First-principles data

Crystal  Space group  Method  Result
Ca3Pd3Sn8  C2/m  r2SCAN  ΔE_hull 96 meV/atom; cohesive energy 3.68 eV/atom; density of states at the Fermi energy 0.42 per eV per atom; unrenormalized Sommerfeld coefficient γ0 13.9 mJ/(mol K²); calculated density 6.86 g/cm³; DFT+SOC formation energy -0.490 eV/atom
intermetallic FeCo4Ni8  C2/m, No. 12  r2SCAN  ΔE_hull 35 meV/atom; cohesive energy 4.70 eV/atom; density of states at the Fermi energy 0.82 per eV per atom; unrenormalized Sommerfeld coefficient γ0 25.2 mJ/(mol K²); calculated density 9.11 g/cm³
intermetallic CrRu5Ir6  Cmmm, No. 65  r2SCAN  ΔE_hull 56 meV/atom; cohesive energy 6.54 eV/atom; density of states at the Fermi energy 0.89 per eV per atom; unrenormalized Sommerfeld coefficient γ0 25.1 mJ/(mol K²); calculated density 17.14 g/cm³; DFT+SOC formation energy -0.070 eV/atom
intermetallic Ba3Ir4Ga4  I-43m, No. 217  r2SCAN  ΔE_hull 54 meV/atom; cohesive energy 4.73 eV/atom; density of states at the Fermi energy 0.82 per eV per atom; unrenormalized Sommerfeld coefficient γ0 21.2 mJ/(mol K²); calculated density 9.86 g/cm³; DFT+SOC formation energy -0.545 eV/atom
Ba2IrGa2  R-3m  r²SCAN+rVV10  ΔE_hull 66 meV/atom; cohesive energy 4.08 eV/atom; density of states at the Fermi energy 0.71 per eV per atom; unrenormalized Sommerfeld coefficient γ0 8.40 mJ/(mol K²); calculated density 6.50 g/cm³; DFT+SOC formation energy -0.452 eV/atom
intermetallic CaYCu10  Pmmm, No. 47  r2SCAN  ΔE_hull 2 meV/atom; cohesive energy 3.91 eV/atom; density of states at the Fermi energy 0.47 per eV per atom; unrenormalized Sommerfeld coefficient γ0 13.3 mJ/(mol K²); calculated density 7.23 g/cm³
intermetallic Y3Mg3Cu2Zn  P-62m, No. 189  r2SCAN  ΔE_hull 14 meV/atom; cohesive energy 3.20 eV/atom; density of states at the Fermi energy 0.69 per eV per atom; unrenormalized Sommerfeld coefficient γ0 14.67 mJ/(mol K²); calculated density 4.51 g/cm³
intermetallic FePd2Au2  I4/mmm, No. 139  r2SCAN  ΔE_hull 3 meV/atom; cohesive energy 4.07 eV/atom; density of states at the Fermi energy 0.40 per eV per atom; unrenormalized Sommerfeld coefficient γ0 4.70 mJ/(mol K²); calculated density 14.12 g/cm³; DFT+SOC formation energy -0.128 eV/atom
BaAgIn2  R3m  r2SCAN  ΔE_hull 84 meV/atom; cohesive energy 2.83 eV/atom; density of states at the Fermi energy 0.43 per eV per atom; unrenormalized Sommerfeld coefficient γ0 4.08 mJ/(mol K²); calculated density 6.32 g/cm³
molybdenum manganese aluminum carbide MoMnAlC  P-3m1, No. 164  r2SCAN  ΔE_hull 54 meV/atom; cohesive energy 5.20 eV/atom; density of states at the Fermi energy 0.34 per eV per atom; unrenormalized Sommerfeld coefficient γ0 3.24 mJ/(mol K²); calculated density 6.42 g/cm³
barium magnesium palladium germanide Ba2MgPd4Ge3  P-4m2, No. 115  r2SCAN  ΔE_hull 75 meV/atom; cohesive energy 4.06 eV/atom; density of states at the Fermi energy 0.58 per eV per atom; unrenormalized Sommerfeld coefficient γ0 13.6 mJ/(mol K²); calculated density 7.31 g/cm³
intermetallic Ba2Sn8Bi  P-1, No. 2  r2SCAN  ΔE_hull 105 meV/atom; cohesive energy 3.24 eV/atom; density of states at the Fermi energy 0.41 per eV per atom; unrenormalized Sommerfeld coefficient γ0 10.7 mJ/(mol K²); calculated density 6.86 g/cm³; DFT+SOC formation energy -0.288 eV/atom
VMoTeSe3  P3m1  r²SCAN+rVV10  ΔE_hull 79 meV/atom; cohesive energy 4.27 eV/atom; density of states at the Fermi energy 0.12 per eV per atom; unrenormalized Sommerfeld coefficient γ0 1.74 mJ/(mol K²); calculated density 6.50 g/cm³; DFT+SOC formation energy -0.671 eV/atom
intermetallic LaScAg  P4/nmm, No. 129  r2SCAN  ΔE_hull 11 meV/atom; cohesive energy 3.79 eV/atom; density of states at the Fermi energy 0.94 per eV per atom; unrenormalized Sommerfeld coefficient γ0 6.60 mJ/(mol K²); calculated density 5.94 g/cm³
SrPd4As3  P4/mmm  r2SCAN  ΔE_hull 43 meV/atom; cohesive energy 3.99 eV/atom; density of states at the Fermi energy 0.49 per eV per atom; unrenormalized Sommerfeld coefficient γ0 9.12 mJ/(mol K²); calculated density 8.19 g/cm³
strontium niobium selenide SrNb3Se6  P6_3/mcm, No. 193  r²SCAN+rVV10  ΔE_hull 0.0 meV/atom; cohesive energy 5.17 eV/atom; density of states at the Fermi energy 0.42 per eV per atom; unrenormalized Sommerfeld coefficient γ0 10.0 mJ/(mol K²); calculated density 5.64 g/cm³